We ran r2SCAN+rVV10 with HSE06 band edges on MgAs₄ (103)/Y₂MoO₆ (100), coincidence cell 2 and found that its valence offset (film less substrate) is 1.98 eV and its conduction offset (film less substrate) is 0.0548 eV. We ran PET-OMAD-S (machine-learned potential) on platinum replacing copper in ScCuGa₂ (Cmcm) (1/8 substitution) and found that its substitution energy is -1.6 eV. When C₁₈H₈B₂N₄S₄ (P1̄) is calculated with r2SCAN+rVV10, the mean Bader basin volume (C) is 10.0 Å³, the mean Bader basin volume (H) is 6.4 Å³, the mean Bader basin volume (B) is 7.3 Å³, the mean Bader basin volume (N) is 21.6 Å³ and the mean Bader basin volume (S) is 28.2 Å³. When Ba2PdIrO6 (C2/m) is calculated with HSE, the calculated band gap is 1.7 eV.